Crystal	Symmetry	Theory	Remark	Excess enthalpy over a mechanical mixture of P42/mnm SnO<sub>2</sub> and P42/mnm WO<sub>2</sub> [meV/atom]
SnW3O8	Immm	LAK	doubtful: it includes the strain energy of another functional's geometry	93.66